We ran DFT (r2SCAN) on Al6TbLi (space group Fm-3m, #225) (remark: 4f moments left out) and found that its magnetic moment is 0.00 μB/formula unit.

We ran r²SCAN+rVV10 on SnPt2SiSe2 (space group P2_1, #4) and found that its net magnetic moment is 0.00 μB per formula unit.

We ran DFT (r2SCAN) on Sn2NiLa6 (space group P-62m, #189) and found that its net magnetic moment is 1.97 μB/formula unit.

When CoAl2Se4 (space group P21/c) is calculated with r²SCAN+rVV10, the magnetic moment is 0.00 μB per formula unit.

We ran DFT (r2SCAN) on BaTa2O6 (barium metatantalate) (space group P-31m, #162) and found that its magnetic moment is 0.00 μB/formula unit.

We ran r²SCAN+U on RuCoBa2O6 (space group C2/m, #12) and found that its net moment is 0.00 μB/formula unit.

We ran LAK on D022 vanadium trialuminide and found that its magnetic moment is 0.00 μB per formula unit.

When Tl5Te2I (space group I4/mcm) is calculated with DFT (r2SCAN), the net moment is 0.00 μB/formula unit.

We ran DFT (r2SCAN) on YCoSi2 (space group Cmcm) and found that its net magnetic moment is 0.00 μB per formula unit.

When CoCdK2F6 (space group C2, #5) is calculated with PBE+U (remark: another spin order may be lower), the magnetic moment is 3.0 μB/formula unit.

When Cu3CoRh2O6 (space group C2/m) is calculated with r²SCAN+U, the total spin moment is 0.00 μB/formula unit.

We ran OFR2 on VRuPtAu (space group Pmmm) (remark: doubtful) and found that its net magnetic moment is 0.47 μB/formula unit.